{"formula": "UFe2In", "sg": "Fm-3m", "xc": "DFT-LDA", "unit cell volume (16 atoms) [Å³]": 243.5}
{"formula": "ScInN2", "sg": "R-3m", "xc": "GGA-PBEsol", "unit cell volume (hexagonal axes) [Å³]": 143.8, "number of formula units Z": 3}
{"formula": "rubidium magnesium fluoride (RbMgF3)", "sg": "Pm-3m", "xc": "DFT-LDA", "volume of the conventional unit cell [Å³]": 63.02, "number of formula units Z": 1}
{"formula": "Cs2Zn10P3Br13", "sg": "Cm", "xc": "r2SCAN+rVV10", "cell volume V (56 atoms) [Å³]": 1588}
{"formula": "Zr3Ag4Zn2", "sg": "Cccm", "xc": "r²SCAN", "cell volume [Å³]": 644.4, "number of atoms in the cell": 36}
{"formula": "cubic Laves phase YCo2", "xc": "r²SCAN", "volume of the unit cell (24 atoms) [Å³]": 369.1, "volume per atom [Å³]": 15.38}
{"formula": "Ca2AgAuP2", "sg": "P-6m2", "xc": "PET-OMat-S (machine-learned potential)", "unit cell volume (6 atoms) [Å³]": 127.3, "volume per atom [Å³]": 21.22}
{"formula": "magnesite (magnesium carbonate)", "sg": "R-3c", "xc": "GGA-PBE", "unit cell volume (hexagonal axes, Z = 6) [Å³]": 289.6, "volume per atom [Å³]": 9.652}
{"formula": "LiBiTeO6", "sg": "Imma", "xc": "MACE-MPA-0 (machine-learned potential)", "unit cell volume (Z = 4) [Å³]": 578.5}
{"formula": "SrMg5Au3", "sg": "Cmcm", "xc": "r²SCAN", "volume of the unit cell [Å³]": 825.5, "number of formula units Z": 4}
{"formula": "Ag2GeS3", "sg": "P21/c", "xc": "GGA-PBEsol", "cell volume (24 atoms) [Å³]": 524.4}
{"formula": "ZrCo2Ag", "sg": "P-1", "xc": "r²SCAN", "conventional cell volume [Å³]": 714.7, "number of atoms in the cell": 48}
{"formula": "MoSiC2", "sg": "P3m1", "xc": "GGA-PBEsol", "unit cell volume (4 atoms) [Å³]": 45.91}
{"formula": "NbWC2", "sg": "P4/mmm", "xc": "RPBE", "conventional cell volume (Z = 1) [Å³]": 44.17}
{"formula": "Ba4SrO5", "sg": "I4/m", "xc": "AM05", "volume of the conventional unit cell [Å³]": 402.6, "number of formula units Z": 2, "volume per atom [Å³]": 20.13}
{"formula": "Li2IBr", "sg": "P3m1", "xc": "HSE", "unit cell volume [Å³]": 115.6, "number of formula units Z": 1}
{"formula": "hexagonal rhenium diboride", "xc": "PET-OMat-S (machine-learned potential)", "volume of the conventional unit cell [Å³]": 55.00, "number of atoms in the cell": 6}
{"formula": "La2Co2Si", "sg": "C2/c", "xc": "r²SCAN", "unit-cell volume [Å³]": 392.6, "number of formula units Z": 4, "volume per atom [Å³]": 19.63}
{"formula": "Ba2Ag2CTe", "sg": "P-6m2", "xc": "revPBE+D3(BJ)", "unit cell volume (Z = 1) [Å³]": 160.7}
{"formula": "NbTa8", "sg": "I4/mmm", "xc": "SevenNet-l3i5 (machine-learned potential)", "unit-cell volume (18 atoms) [Å³]": 329.7, "volume per atom [Å³]": 18.32}
{"formula": "HfZrSe2Te2", "sg": "C2/m", "xc": "HSE06+D3(BJ)", "volume of the conventional unit cell [Å³]": 314.6, "number of atoms in the cell": 12}
{"formula": "potassium oxide (K2O)", "sg": "P42/mnm", "xc": "r²SCAN", "volume of the conventional unit cell [Å³]": 153.8, "number of atoms in the cell": 6, "volume per atom [Å³]": 25.63}
{"formula": "CuGaGe2P4", "sg": "Pmm2", "xc": "HSE", "conventional cell volume (Z = 1) [Å³]": 156.2}
{"formula": "WTiS3Te", "sg": "P3m1", "xc": "PBE+D3(BJ)", "volume of the conventional unit cell (6 atoms) [Å³]": 117.2}
{"formula": "PdAuSn8", "sg": "C222", "xc": "PET-MAD-S 1.6 (machine-learned potential)", "cell volume V (20 atoms) [Å³]": 497.6, "volume per atom [Å³]": 24.88}
{"formula": "CaCu2S2", "sg": "P-3m1", "xc": "r2SCAN+rVV10", "conventional cell volume [Å³]": 84.35, "number of atoms in the cell": 5}
{"formula": "CsBa2YPa2O9", "sg": "P-3m1", "xc": "r²SCAN", "cell volume (Z = 1) [Å³]": 258.4}
{"formula": "MgZn3S2Te2", "sg": "R3m", "xc": "PET-OMAD-S (machine-learned potential)", "volume of the conventional unit cell (hexagonal axes, 24 atoms) [Å³]": 586.7, "volume per atom [Å³]": 24.44}
{"formula": "Be2PbGeSb4", "sg": "I-4", "xc": "r²SCAN", "cell volume V [Å³]": 437.3, "number of atoms in the cell": 16}
{"formula": "Hf2TiVO8", "sg": "C2/m", "xc": "GGA-PBEsol", "volume of the conventional unit cell [Å³]": 268.6, "number of atoms in the cell": 24}
{"formula": "WTaGe2Si2", "sg": "Amm2", "xc": "OFR2", "conventional cell volume (Z = 2) [Å³]": 175.9}
{"formula": "Ti2Ir2SiGe", "sg": "Pmn21", "xc": "HSE", "volume of the unit cell [Å³]": 176.3, "number of formula units Z": 2}